With DFT-r2SCAN, we obtain for Zr$_5$Zn$_3$In (P6$_3$/mcm, no. 193) a hull distance of 82 meV atom⁻¹, an E$_{coh}$ of 4.17 eV/atom, a DOS at E$_F$ of 0.76 per eV per atom, a Sommerfeld constant without mass enhancement of 16.11 mJ/(mol K²) and a crystal density of 7.11 g/cm3.
With DFT-r2SCAN, we obtain for Co$_3$Al (Fm-3m, no. 225) a hull distance of 43 meV atom⁻¹, an E$_{coh}$ of 4.67 eV/atom, a DOS at E$_F$ of 0.68 per eV per atom, a Sommerfeld constant without mass enhancement of 6.44 mJ/(mol K²) and a crystal density of 7.48 g/cm3.
With DFT-r2SCAN, we obtain for Sc3Ag2In (P4/mmm) a hull distance of 19 meV atom⁻¹, an E$_{coh}$ of 3.74 eV/atom, a DOS at E$_F$ of 0.71 per eV per atom, a Sommerfeld constant without mass enhancement of 10.02 mJ/(mol K²) and a crystal density of 6.20 g/cm3.
With DFT-r2SCAN, we obtain for Cr$_2$Ni$_9$Sb (P4/mmm, no. 123) a hull distance of 33 meV atom⁻¹, an E$_{coh}$ of 4.29 eV/atom, a DOS at E$_F$ of 0.84 per eV per atom, a Sommerfeld constant without mass enhancement of 23.8 mJ/(mol K²), a crystal density of 9.06 g/cm3 and a formation enthalpy with spin-orbit coupling of -0.009 eV/atom.
Calculations on TiNbRu$_2$ (Fm-3m, no. 225) with DFT-r2SCAN yield a hull distance of 43 meV atom⁻¹, an E$_{coh}$ of 6.46 eV/atom, a DOS at E$_F$ of 0.84 per eV per atom, a Sommerfeld constant without mass enhancement of 7.88 mJ/(mol K²) and a crystal density of 9.42 g/cm3.
With r2SCAN+rVV10, we obtain for Ba3Rh (C2/m) a hull distance of 0.0 meV atom⁻¹, an E$_{coh}$ of 3.32 eV/atom, a DOS at E$_F$ of 0.78 per eV per atom, a Sommerfeld constant without mass enhancement of 7.32 mJ/(mol K²) and a crystal density of 4.49 g/cm3.
With DFT-r2SCAN, we obtain for Ba2PtIn3 (Cm) a hull distance of 48 meV atom⁻¹, an E$_{coh}$ of 3.52 eV/atom, a DOS at E$_F$ of 0.31 per eV per atom, a Sommerfeld constant without mass enhancement of 4.38 mJ/(mol K²), a crystal density of 7.34 g/cm3 and a formation enthalpy with spin-orbit coupling of -0.682 eV/atom.
Calculations on Mo13Mn3 (Amm2) with DFT-r2SCAN yield a hull distance of 72 meV atom⁻¹, an E$_{coh}$ of 5.11 eV/atom, a DOS at E$_F$ of 0.68 per eV per atom, a Sommerfeld constant without mass enhancement of 25.6 mJ/(mol K²) and a crystal density of 9.58 g/cm3.
Calculations on HfFeIn$_5$ (P4/mmm, no. 123) with DFT-r2SCAN yield a hull distance of 100 meV atom⁻¹, an E$_{coh}$ of 3.31 eV/atom, a DOS at E$_F$ of 0.41 per eV per atom, a Sommerfeld constant without mass enhancement of 6.79 mJ/(mol K²), a crystal density of 8.98 g/cm3 and a formation enthalpy with spin-orbit coupling of -0.029 eV/atom.
Calculations on VCr (Pm-3m) with DFT-r2SCAN yield a hull distance of 29 meV atom⁻¹, an E$_{coh}$ of 4.05 eV/atom, a DOS at E$_F$ of 0.96 per eV per atom, a Sommerfeld constant without mass enhancement of 4.54 mJ/(mol K²) and a crystal density of 6.70 g/cm3.
Calculations on ScPtCu$_4$ (F-43m, no. 216) with DFT-r2SCAN yield a hull distance of 20 meV atom⁻¹, an E$_{coh}$ of 4.63 eV/atom, a DOS at E$_F$ of 0.76 per eV per atom, a Sommerfeld constant without mass enhancement of 10.74 mJ/(mol K²), a crystal density of 10.27 g/cm3 and a formation enthalpy with spin-orbit coupling of -0.412 eV/atom.
With DFT-r2SCAN, we obtain for Y$_3$Os$_2$O$_{10}$ (P-1, no. 2) a hull distance of 36 meV atom⁻¹, an E$_{coh}$ of 6.31 eV/atom, a DOS at E$_F$ of 0.08 per eV per atom, a Sommerfeld constant without mass enhancement of 2.9 mJ/(mol K²), a crystal density of 7.53 g/cm3 and a formation enthalpy with spin-orbit coupling of -2.510 eV/atom.
With DFT-r2SCAN, we obtain for Y$_2$RhAl$_3$ (R-3m, no. 166) a hull distance of 24 meV atom⁻¹, an E$_{coh}$ of 4.83 eV/atom, a DOS at E$_F$ of 0.53 per eV per atom, a Sommerfeld constant without mass enhancement of 7.50 mJ/(mol K²) and a crystal density of 5.24 g/cm3.
With DFT-r2SCAN, we obtain for Mg$_8$Al$_3$ (P-1, no. 2) a hull distance of 35 meV atom⁻¹, an E$_{coh}$ of 2.20 eV/atom, a DOS at E$_F$ of 0.35 per eV per atom, a Sommerfeld constant without mass enhancement of 9.0 mJ/(mol K²) and a crystal density of 1.97 g/cm3.
Calculations on CaFeRuAs$_2$ (I-4m2, no. 119) with DFT-r2SCAN yield a hull distance of 87 meV atom⁻¹, an E$_{coh}$ of 4.35 eV/atom, a DOS at E$_F$ of 0.28 per eV per atom, a Sommerfeld constant without mass enhancement of 3.25 mJ/(mol K²) and a crystal density of 6.23 g/cm3.
Calculations on Rh$_3$Ir$_2$Zn (P4/mmm, no. 123) with DFT-r2SCAN yield a hull distance of 42 meV atom⁻¹, an E$_{coh}$ of 5.46 eV/atom, a DOS at E$_F$ of 1.07 per eV per atom, a Sommerfeld constant without mass enhancement of 15.12 mJ/(mol K²), a crystal density of 15.21 g/cm3 and a formation enthalpy with spin-orbit coupling of -0.133 eV/atom.
With r2SCAN+rVV10, we obtain for PdVSe$_4$ (Cm, no. 8) a hull distance of 51 meV atom⁻¹, an E$_{coh}$ of 3.90 eV/atom, a DOS at E$_F$ of 0.15 per eV per atom, a Sommerfeld constant without mass enhancement of 2.04 mJ/(mol K²) and a crystal density of 6.14 g/cm3.
With DFT-r2SCAN, we obtain for Sc$_3$PtCu$_2$ (P-3m1, no. 164) a hull distance of 0.0 meV atom⁻¹, an E$_{coh}$ of 4.91 eV/atom, a DOS at E$_F$ of 0.61 per eV per atom, a Sommerfeld constant without mass enhancement of 8.58 mJ/(mol K²), a crystal density of 7.36 g/cm3 and a formation enthalpy with spin-orbit coupling of -0.650 eV/atom.
Calculations on Cs$_3$Ce$_2$ZrS$_6$ (C2/m, no. 12) with r2SCAN+rVV10 yield a hull distance of 59 meV atom⁻¹, an E$_{coh}$ of 4.92 eV/atom, a DOS at E$_F$ of 0.48 per eV per atom, a Sommerfeld constant without mass enhancement of 13.6 mJ/(mol K²) and a crystal density of 4.57 g/cm3.
With DFT-r2SCAN, we obtain for NiAl$_2$ (I4/mcm, no. 140) a hull distance of 70 meV atom⁻¹, an E$_{coh}$ of 4.41 eV/atom, a DOS at E$_F$ of 0.35 per eV per atom, a Sommerfeld constant without mass enhancement of 2.46 mJ/(mol K²) and a crystal density of 4.59 g/cm3.
With DFT-r2SCAN, we obtain for CrAlSi (Fdd2, no. 43) a hull distance of 63 meV atom⁻¹, an E$_{coh}$ of 4.09 eV/atom, a DOS at E$_F$ of 0.21 per eV per atom, a Sommerfeld constant without mass enhancement of 1.47 mJ/(mol K²) and a crystal density of 4.66 g/cm3.
With DFT-r2SCAN, we obtain for La$_3$Zn$_3$Ge (Imm2, no. 44) a hull distance of 91 meV atom⁻¹, an E$_{coh}$ of 3.36 eV/atom, a DOS at E$_F$ of 0.78 per eV per atom, a Sommerfeld constant without mass enhancement of 12.95 mJ/(mol K²) and a crystal density of 6.25 g/cm3.
With DFT-r2SCAN, we obtain for Ba$_2$MgGa$_3$Al$_4$ (P-4m2, no. 115) a hull distance of 36 meV atom⁻¹, an E$_{coh}$ of 3.23 eV/atom, a DOS at E$_F$ of 0.24 per eV per atom, a Sommerfeld constant without mass enhancement of 5.6 mJ/(mol K²) and a crystal density of 4.36 g/cm3.
With DFT-r2SCAN, we obtain for monoclinic Ag₂Pt₂US₆ (C2/m, #12) a hull distance of 116 meV atom⁻¹, an E$_{coh}$ of 4.30 eV/atom, a DOS at E$_F$ of 0.06 per eV per atom, a Sommerfeld constant without mass enhancement of 1.4 mJ/(mol K²), a crystal density of 7.51 g/cm3 and a formation enthalpy with spin-orbit coupling of -0.641 eV/atom.